Simulation summary

formula, space group, theory, remark, formation energy from the elements [eV per atom]
Fe2Si3Ta3, "Cmcm, orthorhombic", DFT-r2SCAN, -, -0.49
B4C7Ni2Y7, "I4/mmm, tetragonal", DFT-r2SCAN, -, -0.60
Al3GaSc, "Cmmm, orthorhombic", DFT-r2SCAN, -, -0.37
TbAl3, R-3m, DFT-r2SCAN, -, -0.47
BiIO4, "P21, monoclinic", DFT-HSE06, -, -0.56
HO6RbRu2, "Cm, monoclinic", r2SCAN+rVV10, -, -1.24
Fe2GeO5, P-1, r2SCAN+U, -, -1.71
Cs2Cu2S4Ti, "P42/mcm, tetragonal", HSEsol, -, -1.24
Cd2PbZr4, "Cmmm, orthorhombic", DFT-r2SCAN, -, -0.18
Ag7O8, "Fm-3m, cubic", DFT-r2SCAN, -, -0.10
CsF6Nb, "R-3, rhombohedral", DFT-r2SCAN, -, -3.43
F3LiRa, "P63/mmc, hexagonal", DFT-HSE06, -, -3.55
Ba2CsO10Ta3, "Amm2, orthorhombic", DFT-r2SCAN, -, -3.08
AgCu2Ir, "I-4m2, tetragonal", AM05, doubtful: it includes the strain energy of another functional's geometry, 0.33
N3Sc2Y, "C2/c, monoclinic", DFT-PBEsol, -, -1.97
LaRh2Ge2, I4/mmm, DFT-r2SCAN, -, -0.97